First-principles data

With r²SCAN, we obtain for the 99Ru Mössbauer resonance in V₂Ru₂Ge (R3̄m, #166) a Ru IS vs. Ru metal of -0.22 mm/s, an electric quadrupole interaction parameter eQV_zz for ruthenium of -0.24 mm/s, an EFG tensor eigenvalue Vzz for Ru of -3.07 ×10²¹ V/m² and a (Vxx − Vyy)/Vzz at the Ru site of 0.00.
With r²SCAN, we obtain for Zn(C₃H₂O₂N₃)(HCO₂) (Pca2₁, #29) a calculated min. direct gap of 2.66 eV.
Calculations on a defect pair of a tungsten vacancy and chlorine on the sulfur site (V_W–Cl_S) in 2H-tungsten disulfide (P6₃/mmc, #194) with HSE06 (remark: another spin is within 0.1 eV) yield a net spin moment at charge -1 of 2 μ_B.
Calculations on Ba2SnS4 (Ama2) with HSE06 yield a calculated min. direct gap of 3.56 eV, a calculated band gap including spin-orbit coupling of 3.53 eV and a calculated smallest direct gap including spin–orbit coupling (SOC) of 3.53 eV.
Calculations on orthorhombic GeSe(100) on a monoclinic Ga₄GeO₈(201̄) substrate with r2SCAN+rVV10 yield a work of separation (WoS) of 0.25 J/m^2, a shortest nearest-neighbor distance across the interface of 2.61 Å and an interface dipole of -0.78 eV.
Calculations on Sc₂RhCuIn₄ (Amm2, #38) with r²SCAN yield an unscreened Drude plasma frequency ħω_p of 3.54 eV, a minimum Drude plasma frequency over polarization directions of 2.64 eV, a lowest plasmon excitation energy of 12.70 eV, a Q_LSP (−ε′/ε″) at 633 nm of 0.06, a fraction of incident sunlight absorbed by an opaque specimen of 44 % and a visible light transmittance of a 10 nm film of 28 %.
Calculations on K₂MgPuSe₄ (P2/m, #10) with r2SCAN+rVV10 yield a shortest Mg–Se distance of 2.79 Å, a shortest Pu–Se distance of 2.79 Å and a shortest K–Se distance of 3.25 Å.
Calculations on Na₃Ag₂Sn₄ (C2/m, #12) with r²SCAN yield a N(EF) including spin-orbit coupling of 0.18 per eV per atom.
With HSE06, we obtain for RaAg₂SnSe₄ (I222, #23) a calculated energy band gap of 1.00 eV.
With r2SCAN+U shifted to the HSE06 gap, we obtain for NaNi₂RuO₆ (R3, #146) a long-wavelength limit of the optical refractive index n∞ of 2.93, a high-frequency dielectric constant ε∞ of 8.58, an index of refraction n for 589 nm light of 4.07, a birefringence in the long-wavelength limit of 0.238, an optical anisotropy Δn (589 nm) of 0.565 and a lowest photon energy with direct absorption coefficient α_dir ≥ 1 μm⁻¹ of 2.15 eV.
With r2SCAN+rVV10 with HSE06 band edges, we obtain for cubic GeTe(111) contacted by trigonal PtTe₂(0001) (remark: this method failed a lab check: a barrier's change between two metals on one substrate) a Schottky barrier Φn of 0.327 eV and a Schottky barrier Φp of -0.0452 eV.
Calculations on CaMg5S6 (C2/m) with r²SCAN yield a phonon free energy Fph(50 K) of 41 meV per atom, a phonon free energy Fph(100 K) of 39 meV per atom, a phonon free energy Fph(200 K) of 27 meV per atom, a phonon free energy Fph(298 K) of 5 meV per atom, a phonon free energy Fph(600 K) of -105 meV per atom and a phonon free energy Fph(1000 K) of -309 meV per atom.
Calculations on KNaLiVSe₄ (I4̄, #82) with PET-MAD-S 1.6+D3(BJ) (machine-learned potential) yield a maximum phonon frequency at Γ (simulation cell) of 374.1 1/cm.
With r2SCAN+rVV10, we obtain for Rb₂Na₂BaBi₂ (R3̄m, #166) a valence-band hole effective mass within the ab plane of 0.78 m0 and a hole effective mass along the c axis of 1.6 m0.
Calculations on Ca₂MgAl₂Si₃O₁₂ (P1̄, #2) with r²SCAN yield an electron mass 18° off the [111] direction of 0.44 m0, an electron mass 18° off the [11̄0] direction of 0.48 m0 and an electron mass 10° off the [101̄] direction of 0.49 m0.
With r2SCAN+rVV10, we obtain for arsenic triselenide (P1̄, #2) an electron effective mass me* at 12° from c of 0.32 m0, an electron mass 24° off the [111] direction of 0.81 m0 and an electron mass 24° off the [11̄0] direction of 2.2 m0.
Calculations on MgCo₆As₃P (P6̄m2, #187) with r²SCAN yield an elastic constant C11 of 298 GPa, an elastic constant C12 of 109 GPa, an elastic constant C13 of 113 GPa, an elastic constant C33 of 263 GPa and an elastic constant C44 of 79.5 GPa.
With r²SCAN, we obtain for Tl₂PO₃ (Pbca, #61) a mean atoms-in-molecules (AIM) basin volume for Tl of 29.3 Å3, a mean atoms-in-molecules (AIM) basin volume for P of 5.5 Å3 and a mean atoms-in-molecules (AIM) basin volume for O of 16.2 Å3.
With r2SCAN+rVV10, we obtain for C₁₂H₂₄N₂O₂ (P2₁/c, #14) an electron effective mass me* at 2° from c of 1.3 m0, an electron effective mass along the b axis of 1.8 m0 and an effective electron mass at 2° to the a* axis of 9.9 m0.
Calculations on Sr₂CoPdAs₄ (Amm2, #38) with r²SCAN yield a worst-axis resistivity scaling figure of merit ρ0 × λ of 100 ×10⁻¹⁶ Ω m².
Calculations on Ta₃Cr (Pm3̄n, #223) (double counting: fixed, bands: pbesol, kelvin: 600) with PBEsol+DMFT at 600 K with a fixed double counting yield a DMFT magnetic-ion character of the band-edge states (lesser of the two edge values, 0 if there is no gap or a broad band defines it) of 0.00 %.
Calculations on Y₂CSe (R3m, #160) (T = 300 K) with r²SCAN yield a frequency below which phonons contribute 50% of κL in 100 nm grains of 110 1/cm and a frequency below which phonons contribute 90% of κL in 100 nm grains of 184 1/cm.
With HSE06, we obtain for MnPSe (Pmn2₁, #31) a heat of formation of 0.05 eV per atom.
Calculations on ZrIr3 on SiGe(001) with r2SCAN with HSE06 band edges (remark: this method failed its lab check) yield a Schottky barrier Φn of 0.62 eV and a Schottky barrier Φp of 0.42 eV.
Calculations on NiCr3S6 (R-3) (at 300 K) with r²SCAN (remark: metallic, and in good metals electrons carry most of the heat; the lattice part leaves out scattering by electrons, so may be too high) yield a κph of 5.1 W m-1 K-1, a phonon thermal conductivity of the isotopically pure crystal of 5.2 W m-1 K-1, a polycrystalline lattice thermal conductivity (100 nm grain size) of 3.5 W m-1 K-1, a lattice component of thermal diffusivity of 2.3 mm²/s, an isochoric heat capacity per unit volume of 2.20 MJ/(m³ K) and an anharmonic linewidth/frequency (heat-capacity-weighted, %) of 1.6.
With HSE06, we obtain for BP₃O₆N₂ (C2, #5) a calculated min. direct gap of 7.83 eV.
Calculations on ordered Ba₀.₂₅Sr₀.₇₅Cu₃O₄ (Immm, #71) with HSE06 yield a calculated density of 5.32 g/cm^3 and a ΔE vs. competing phases of 4 meV per atom.
Calculations on W₃Si₄ (I4/mmm, #139) with r²SCAN yield an Im ε_inter at ħω = 3 eV of 16 and an Im ε_inter at ħω = 5 eV of 19.
With HSE06, we obtain for nitrogen on the oxygen site (N_O) in Rb₅LiO₂Te (P4/mmm, #123) an ε(+/0) − Ev of 0.69 eV and an Ec − ε(+/0) of 1.26 eV.
Calculations on Y₂ZnIn (Fm3̄m, #225) (+1% (110) biaxial strain) with r²SCAN yield a softest optical mode frequency at q = 0 (negative if unstable) of 103.2 1/cm.
With r2SCAN+rVV10, we obtain for cubic ErAs(100) on a cubic PbS(100) substrate a shortest nearest-neighbor distance across the interface of 2.71 Å.
With r²SCAN, we obtain for RhPt₂Cu (P4/mmm, #123) a heat of formation of -0.10 eV per atom.